DFT results

r2SCAN gives SrLa2Cu2O6 (space group I4/mmm, #139) a compression modulus of 141 GPa.